Calculated properties

LiFeAlF6 (P42nm)
functional: HSE06
calculated band gap: 4.41 eV

LiSrSeI (R-3m)
functional: r2SCAN+rVV10
splitting of the top two valence bands: 0.00 eV